1. rhombohedral BiFeMnO6Sr (R3): r2SCAN, by a search for non-collinear orders total magnetization from a noncollinear calculation 0.00 μB per formula unit